Formula, Space group, Method, Remark, Result
Cd2Sn2As3P, C2, HSE06+SOC, -, "undoped conductivity over relaxation time (best conducting, 300 K) 5.3e-05 ×10¹⁸ per Ω m s; undoped conductivity over relaxation time (best conducting, 600 K) 0.021 ×10¹⁸ per Ω m s; undoped conductivity over relaxation time (best conducting, 900 K) 0.20 ×10¹⁸ per Ω m s; undoped conductivity over relaxation time (second, 300 K) 4.3e-05 ×10¹⁸ per Ω m s; undoped conductivity over relaxation time (second, 600 K) 0.018 ×10¹⁸ per Ω m s; undoped conductivity over relaxation time (second, 900 K) 0.18 ×10¹⁸ per Ω m s"
As₂TeSe₂, R3m, r²SCAN+SOC, "The undoped crystal's own electrons and holes change the coefficient by 10 μV/K or more up to 10¹⁸ per cm³ at 600 K and up to 10¹⁹ at 900 K, and the second set's often at heavier doping and lower temperature too. Those values, of which some even have their sign reversed, hang on the gap, and on giving electrons and holes the same relaxation time. r2SCAN usually makes a gap too narrow. HSE06 gives these bands a gap of 0.69 eV", undoped conductivity over relaxation time (300 K) 0.00015 ×10¹⁸ per Ω m s; undoped conductivity over relaxation time (600 K) 0.071 ×10¹⁸ per Ω m s; undoped conductivity over relaxation time (900 K) 0.76 ×10¹⁸ per Ω m s
LuAgSi, P6̄2m, r²SCAN+SOC, "The undoped crystal's own electrons and holes change the coefficient by 10 μV/K or more up to 10²¹ per cm³ at 300 K, up to 10²¹ at 600 K and up to 10²¹ at 900 K, and the second set's often at heavier doping and lower temperature too. Those values, of which some even have their sign reversed, hang on the overlap, and on giving electrons and holes the same relaxation time. r2SCAN can close a real gap. HSE06 gives these bands no gap", "undoped conductivity over relaxation time (a, 300 K) 31 ×10¹⁸ per Ω m s; undoped conductivity over relaxation time (a, 600 K) 32 ×10¹⁸ per Ω m s; undoped conductivity over relaxation time (a, 900 K) 34 ×10¹⁸ per Ω m s; undoped conductivity over relaxation time (c, 300 K) 85 ×10¹⁸ per Ω m s; undoped conductivity over relaxation time (c, 600 K) 90 ×10¹⁸ per Ω m s; undoped conductivity over relaxation time (c, 900 K) 98 ×10¹⁸ per Ω m s"
NdPdAs, P6₃/mmc, r²SCAN+SOC, "The undoped crystal's own electrons and holes change the coefficient by 10 μV/K or more up to 10²⁰ per cm³ at 300 K, up to 10²¹ at 600 K and up to 10²¹ at 900 K, and the second set's often at heavier doping and lower temperature too. Those values, of which some even have their sign reversed, hang on the overlap, and on giving electrons and holes the same relaxation time. r2SCAN can close a real gap. In the DFT code and without spin-orbit coupling, HSE06 gives these bands no gap", undoped conductivity over relaxation time (300 K) 78 ×10¹⁸ per Ω m s; undoped conductivity over relaxation time (600 K) 82 ×10¹⁸ per Ω m s; undoped conductivity over relaxation time (900 K) 90 ×10¹⁸ per Ω m s
Ta₃AlC₂ MAX phase, -, r²SCAN+SOC, "The undoped crystal's own electrons and holes change the coefficient by 10 μV/K or more up to 10²⁰ per cm³ at 300 K, up to 10²¹ at 600 K and up to 10²¹ at 900 K, and the second set's often at heavier doping and lower temperature too. Those values, of which some even have their sign reversed, hang on the overlap, and on giving electrons and holes the same relaxation time. r2SCAN can close a real gap. HSE06 gives these bands no gap", undoped conductivity over relaxation time (300 K) 33 ×10¹⁸ per Ω m s; undoped conductivity over relaxation time (600 K) 42 ×10¹⁸ per Ω m s; undoped conductivity over relaxation time (900 K) 54 ×10¹⁸ per Ω m s
K₂PtC₂, P3̄m1, HSE06+SOC, -, "undoped conductivity over relaxation time (a, 900 K) 0.0023 ×10¹⁸ per Ω m s; undoped conductivity over relaxation time (c, 900 K) 0.023 ×10¹⁸ per Ω m s"
Cs2PdI2Br4, I4/mmm, HSE06+SOC, -, undoped conductivity over relaxation time (600 K) 0.00050 ×10¹⁸ per Ω m s; undoped conductivity over relaxation time (900 K) 0.028 ×10¹⁸ per Ω m s
Ga₄As₃N, P4̄3m, r²SCAN+SOC, "The undoped crystal's own electrons and holes change the coefficient by 10 μV/K or more up to 10²¹ per cm³ at 300 K, up to 10²¹ at 600 K and up to 10²¹ at 900 K, and the second set's often at heavier doping and lower temperature too. Those values hang on the overlap, and on giving electrons and holes the same relaxation time. r2SCAN can close a real gap. HSE06 gives these bands no gap", undoped conductivity over relaxation time (300 K) 17 ×10¹⁸ per Ω m s; undoped conductivity over relaxation time (600 K) 19 ×10¹⁸ per Ω m s; undoped conductivity over relaxation time (900 K) 23 ×10¹⁸ per Ω m s
LaAgSnTe₃, P2₁/m, HSE06+SOC, -, "undoped conductivity over relaxation time (best conducting, 600 K) 0.00020 ×10¹⁸ per Ω m s; undoped conductivity over relaxation time (best conducting, 900 K) 0.013 ×10¹⁸ per Ω m s; undoped conductivity over relaxation time (second, 600 K) 0.00010 ×10¹⁸ per Ω m s; undoped conductivity over relaxation time (second, 900 K) 0.0063 ×10¹⁸ per Ω m s; undoped conductivity over relaxation time (third, 600 K) 4.7e-05 ×10¹⁸ per Ω m s; undoped conductivity over relaxation time (third, 900 K) 0.0031 ×10¹⁸ per Ω m s"
RhSeF, P3m1, r²SCAN+SOC, "The undoped crystal's own electrons and holes change the coefficient by 10 μV/K or more up to 10¹⁸ per cm³ at 900 K, and the second set's often at heavier doping and lower temperature too. Those values hang on the gap, and on giving electrons and holes the same relaxation time. r2SCAN usually makes a gap too narrow. HSE06 gives these bands a gap of 1.67 eV", "undoped conductivity over relaxation time (a, 600 K) 0.00036 ×10¹⁸ per Ω m s; undoped conductivity over relaxation time (a, 900 K) 0.018 ×10¹⁸ per Ω m s; undoped conductivity over relaxation time (c, 600 K) 0.00049 ×10¹⁸ per Ω m s; undoped conductivity over relaxation time (c, 900 K) 0.020 ×10¹⁸ per Ω m s"
IrAsS₄, C2/m, HSE06+SOC, -, "undoped conductivity over relaxation time (best conducting, 600 K) 0.0016 ×10¹⁸ per Ω m s; undoped conductivity over relaxation time (best conducting, 900 K) 0.065 ×10¹⁸ per Ω m s; undoped conductivity over relaxation time (second, 600 K) 0.0013 ×10¹⁸ per Ω m s; undoped conductivity over relaxation time (second, 900 K) 0.049 ×10¹⁸ per Ω m s; undoped conductivity over relaxation time (third, 600 K) 0.00048 ×10¹⁸ per Ω m s; undoped conductivity over relaxation time (third, 900 K) 0.017 ×10¹⁸ per Ω m s"
Cu₂ZnGeSe₂S₂, Pmn2₁, HSE06+SOC, -, undoped conductivity over relaxation time (900 K) 0.00053 ×10¹⁸ per Ω m s
stannite CuZn₂InS₄, I4̄2m, r²SCAN+SOC, "The undoped crystal's own electrons and holes change the coefficient by 10 μV/K or more up to 10¹⁸ per cm³ at 900 K, and the second set's often at heavier doping and lower temperature too. Those values hang on the gap, and on giving electrons and holes the same relaxation time. r2SCAN usually makes a gap too narrow. HSE06 gives these bands a gap of 2.04 eV", "undoped conductivity over relaxation time (a, 900 K) 0.0067 ×10¹⁸ per Ω m s; undoped conductivity over relaxation time (c, 900 K) 0.0061 ×10¹⁸ per Ω m s"
Mg3Hg2Se5, I-4m2, r²SCAN+SOC, "The undoped crystal's own electrons and holes change the coefficient by 10 μV/K or more up to 10¹⁸ per cm³ at 900 K, and the second set's often at heavier doping and lower temperature too. Those values hang on the gap, and on giving electrons and holes the same relaxation time. r2SCAN usually makes a gap too narrow. HSE06 gives these bands a gap of 1.35 eV", "undoped conductivity over relaxation time (a, 600 K) 0.00060 ×10¹⁸ per Ω m s; undoped conductivity over relaxation time (a, 900 K) 0.022 ×10¹⁸ per Ω m s; undoped conductivity over relaxation time (c, 600 K) 0.00034 ×10¹⁸ per Ω m s; undoped conductivity over relaxation time (c, 900 K) 0.011 ×10¹⁸ per Ω m s"
IrGa₂, Cmcm, HSE06+SOC, -, undoped conductivity over relaxation time (300 K) 420 ×10¹⁸ per Ω m s; undoped conductivity over relaxation time (600 K) 420 ×10¹⁸ per Ω m s; undoped conductivity over relaxation time (900 K) 420 ×10¹⁸ per Ω m s
Rb₂PtC₂, P3̄m1, HSE06+SOC, -, undoped conductivity over relaxation time (900 K) 0.0035 ×10¹⁸ per Ω m s
ullmannite-type IrSbSe, -, HSE06+SOC, -, undoped conductivity over relaxation time (900 K) 0.00029 ×10¹⁸ per Ω m s
Zn₄InAs₃, R3̄m, r²SCAN+SOC, "The undoped crystal's own electrons and holes change the coefficient by 10 μV/K or more up to 10²¹ per cm³ at 300 K, up to 10²¹ at 600 K and up to 10²¹ at 900 K, and the second set's often at heavier doping and lower temperature too. Those values, of which some even have their sign reversed, hang on the overlap, and on giving electrons and holes the same relaxation time. r2SCAN can close a real gap. HSE06 gives these bands no gap", undoped conductivity over relaxation time (300 K) 120 ×10¹⁸ per Ω m s; undoped conductivity over relaxation time (600 K) 120 ×10¹⁸ per Ω m s; undoped conductivity over relaxation time (900 K) 120 ×10¹⁸ per Ω m s
Ag₂S₃, Fdd2, HSE06+SOC, -, "undoped conductivity over relaxation time (a, 900 K) 0.00024 ×10¹⁸ per Ω m s; undoped conductivity over relaxation time (b, 900 K) 0.00014 ×10¹⁸ per Ω m s; undoped conductivity over relaxation time (c, 900 K) 0.00011 ×10¹⁸ per Ω m s"
LiBaAs, P6̄m2, HSE06+SOC, -, "undoped conductivity over relaxation time (a, 600 K) 1.4e-05 ×10¹⁸ per Ω m s; undoped conductivity over relaxation time (a, 900 K) 0.0016 ×10¹⁸ per Ω m s; undoped conductivity over relaxation time (c, 600 K) 8.2e-05 ×10¹⁸ per Ω m s; undoped conductivity over relaxation time (c, 900 K) 0.0071 ×10¹⁸ per Ω m s"
ruarsite (RuAsS), P2₁/c, r²SCAN+SOC, "The undoped crystal's own electrons and holes change the coefficient by 10 μV/K or more up to 10¹⁹ per cm³ at 900 K, and the second set's often at heavier doping and lower temperature too. Those values hang on the gap, and on giving electrons and holes the same relaxation time. r2SCAN usually makes a gap too narrow. HSE06 gives these bands a gap of 1.51 eV", undoped conductivity over relaxation time (600 K) 0.00071 ×10¹⁸ per Ω m s; undoped conductivity over relaxation time (900 K) 0.034 ×10¹⁸ per Ω m s
CaBiO₃, P2₁/c, HSE06+SOC, -, undoped conductivity over relaxation time (900 K) 0.0013 ×10¹⁸ per Ω m s
Ca3LaP2N, Immm, r²SCAN+SOC, "The undoped crystal's own electrons and holes change the coefficient by 10 μV/K or more up to 10¹⁸ per cm³ at 900 K, and the second set's often at heavier doping and lower temperature too. Those values hang on the gap, and on giving electrons and holes the same relaxation time. r2SCAN usually makes a gap too narrow. HSE06 gives these bands a gap of 1.41 eV", undoped conductivity over relaxation time (600 K) 0.0012 ×10¹⁸ per Ω m s; undoped conductivity over relaxation time (900 K) 0.038 ×10¹⁸ per Ω m s
BaMg₂P₂, P3̄m1, r²SCAN+SOC, -, undoped conductivity over relaxation time (900 K) 0.0019 ×10¹⁸ per Ω m s